crystal; symmetry; case; functional; result
Ta4FeGe; P4/nbm; no spin; r²SCAN; "theoretical density 14.62 g/cc; cohesive energy 6.95 eV atom⁻¹; electronic DOS g(EF) 0.877 per eV per atom"
Ga2S2Te; I41md; +1.5% biaxial strain in the (110) plane; r²SCAN; lattice strain Δd/d0 of the (110) planes -0.993 %